Computed values

Q: What does r2SCAN give for YCuGa2 (Cmmm)?
A: The λ at the reflectance dip is 500 nm and the reflectance at the dip is 41 %.

Q: What does HSE06 give for B on Al's site next to Ga on Al's site in wurtzite AlN (P63mc)?
A: The M_tot (q = +1) is 1 μ_B and the M_tot (q = 0) is 0 μ_B.

Task: estimate the r2SCAN+rVV10 result for Mg(ClO4)2·4H2O (C2/m).
Answer: distance between the nearest hydrogen and oxygen atoms 0.97 Å, distance between the nearest chlorine and oxygen atoms 1.43 Å and distance between the nearest magnesium and oxygen atoms 2.00 Å

Task: estimate the r2SCAN result for MgCoRh2 (P4/mmm).
Answer: n(Co 3d) per atom summed over filled states 7.4, centroid of the occupied Co 3d PDOS (EF = 0) -3.73 eV, n(Rh 4d) per atom summed over filled states 8.6 and centroid of the occupied Rh 4d PDOS (EF = 0) -2.64 eV

Q: What does r2SCAN give for YIrGa5 (P4/mmm)?
A: The total DOS at the Fermi energy calculated with SOC is 0.25 per eV per atom.

Task: estimate the r2SCAN + SOC result for n-type conduction in YbMgNiH4 (P2_13) (remark: The undoped crystal's own electrons and holes change the coefficient by 10 μV/K or more up to 10¹⁸ per cm³ at 300 K, up to 10²⁰ at 600 K and up to 10²¹ at 900 K, and the second set's often at heavier doping and lower temperature too. Those values hang on the gap, and on giving electrons and holes the same relaxation time. r2SCAN usually makes a gap too narrow. HSE06 gives these bands a gap of 1.86 eV).
Answer: S (600 K, doping 1e+18 cm⁻³) -346 μV/K, S (600 K, doping 1e+19 cm⁻³) -344 μV/K, S (600 K, doping 1e+20 cm⁻³) -322 μV/K and S (600 K, doping 1e+21 cm⁻³) -190 μV/K

Q: What does r2SCAN give for PdIrO4 (I41md)?
A: The electronic DOS at the Fermi energy is 0.50 per eV per atom.

Q: What does HSE06 give for CsAs3O8 (P-3)?
A: The formation enthalpy is -1.33 eV per atom.

Q: What does r2SCAN give for LaPt4Si12 (Im-3)?
A: The L* is 72, the CIELAB a* is -5, the color parameter b* is -1 and the CIELAB chroma is 5.

Q: What does r2SCAN+rVV10 give for NaBa2CeSe4 (P2/m)?
A: The E_above_hull is 53 meV per atom, the atomisation energy per atom is 4.71 eV per atom and the D_calc is 4.96 g/cm³.

Task: estimate the r2SCAN+rVV10 result for Rb2MoO2S2 (C2/c) (at 300 K).
Answer: frequency at 50% cumulative lattice thermal conductivity 33 cm⁻¹

Task: estimate the r2SCAN result for Co2Ir (P6/mmm).
Answer: mean atomic volume 12.2 A^3/atom

Q: What does PBEsol give for a (111) slab of W7Mo24Pt (Fm-3m)?
A: The surface formation energy is 3.34 J/m^2.

Task: estimate the r2SCAN result for amorphous 46.2HfO2-38.5TiO2-9.9La2O3-5.5SiO2 (mol%) (remark: a learned potential made the glass).
Answer: DC dielectric constant 21.5

Task: estimate the AM05 result for In3GaAl2N6 (P3m1) (under biaxial strain of +1.2% in the (0001) plane).
Answer: strain energy 3.358 meV per atom and mean biaxial stress (tension positive) 3.522 GPa

Q: What does r2SCAN+rVV10 give for Sr4LaY3Te8 (R-3m)?
A: The formation enthalpy is -1.80 eV per atom.

Q: What does r2SCAN give for Ag5F6 (C2/m)?
A: The reflectivity at 450 nm is 9 %, the reflectivity at 550 nm is 6 %, the reflectivity at 633 nm is 5 % and the reflectivity at 650 nm is 5 %.

Task: estimate the r2SCAN result for PaSnN (P4/nmm).
Answer: formation enthalpy -1.25 eV per atom

Task: estimate the r2SCAN result for LaSc3Al8 (P3m1).
Answer: formation enthalpy -0.49 eV per atom

Q: What does r2SCAN give for ScAlGe2 (I4/mmm)?
A: The L* is 83, the CIELAB a* is -2, the color parameter b* is -1 and the CIELAB chroma is 2.

Task: estimate the r2SCAN result for La2Rh4AlSi3 (P-4m2).
Answer: formation enthalpy -1.07 eV per atom

Task: estimate the r2SCAN result for Sr2CaBiO6 (R-3).
Answer: Vzz(O) 6.76 ×10²¹ V/m², η of the EFG at O 0.13, abs(CQ) for O 4.19 MHz and maximum oxygen nuclear quadrupole resonance (NQR) frequency 1.25 MHz

Q: What does r2SCAN+rVV10 give for NaTlZrCl6 (P-31c)?
A: The me* in the ab plane is 2.0 m0 and the electron effective mass along the c axis is 1.5 m0.

Task: estimate the r2SCAN+rVV10 result for Rb2TlAlSb2 (Ibam).
Answer: formation enthalpy -0.43 eV per atom

Task: estimate the r2SCAN+rVV10 with HSE06 band edges result for Ga2Se3(010) grown on SiC2N4(110).
Answer: valence band step from SiC2N4 to Ga2Se3 0.71 eV and conduction band step from SiC2N4 to Ga2Se3 -2.80 eV

Q: What does r2SCAN+rVV10 give for W3MoTe4Se4 (P-6m2)?
A: The electron effective mass m* is 0.71 m0.

Q: What does r2SCAN+U give for HoCrTeO6 (P-31c) (at a temperature of 600 K)?
A: The frequency at 50% cumulative lattice thermal conductivity is 71 cm⁻¹ and the frequency at 90% cumulative lattice thermal conductivity is 255 cm⁻¹.

Task: estimate the r2SCAN result for Sc4PdGa12 (Im-3m).
Answer: mean atomic volume 17.0 A^3/atom

Task: estimate the r2SCAN+rVV10 result for La3P2Se (Immm).
Answer: product of resistivity and electron mean free path along the least favourable axis 28.8 ×10⁻¹⁶ Ω m²

Q: What does r2SCAN give for CaAuP (P6_3/mmc)?
A: The B0 is 78 GPa.

Q: What does HSE06 give for Ac(OH)2Cl (Pnma)?
A: The calculated energy gap is 6.43 eV.

Task: estimate the r2SCAN result for MgAu8In2 (C2/m).
Answer: Im ε_inter at ħω = 3 eV 7.0 and Im ε_inter at ħω = 5 eV 4.3